Calculations on the Ag5Sr(21-30) surface (#191) with DFT-r2SCAN yield a work function of 3.36 eV. Calculations on Hg2ZnSeTe2 (#5) with DFT-HSE06 yield a calculated band gap of 1.95 eV. With DFT-r2SCAN, we obtain for ScAl3 (P63/mmc) an interband ε2 (0.5 eV) of 62, an interband ε2 (0.75 eV) of 56, an interband ε2 (1 eV) of 39, an interband ε2 (1.25 eV) of 32, an interband ε2 (1.5 eV) of 28 and an interband ε2 (2 eV) of 30. With r2SCAN+rVV10, we obtain for BiY2Rb3Se6 (#12) a mean Bader charge (Rb) of 0.79 e, a mean Bader charge (Y) of 1.98 e, a mean Bader charge (Bi) of 1.21 e and a mean Bader charge (Se) of -1.25 e.